Simulation summary

Cu16SiB15PSe31 (space group No. 1) / r2SCANh / unit-cell volume 1089 Å³ / number of formula units Z 1